Formula  Space group  Theory  Remark  ΔH_mix from the P63/mmc end members Mg and Ca [meV per atom]
orthorhombic CaMg  Cmmm, no. 65  SCAN+rVV10  doubtful: the cell and its end members may not have kept one structure  -79.13